Calculated properties

Al2CO [P-4m2, tetragonal]
functional: LDA
volume of the conventional unit cell: 43.77 Å³
number of atoms in the cell: 4
volume per atom: 10.94 Å³